Computed values

Calculations on LaPS4 (I41/acd) with r²SCAN+rVV10 yield a per-axis rms displacement of La atoms from equilibrium at 0 K of 0.039 Å, a per-axis rms displacement of P atoms from equilibrium at 0 K of 0.048 Å and a per-axis rms displacement of S atoms from equilibrium at 0 K of 0.056 Å.

With r2SCAN, we obtain for SrMgPt (P-62m, no. 189) a σ_abs/V for a small spherical nanoparticle in water at λ = 400–700 nm of 29 μm²/μm³ and a σ_abs/V for a small spherical nanoparticle in water at λ = 700–1350 nm of 5.4 μm²/μm³.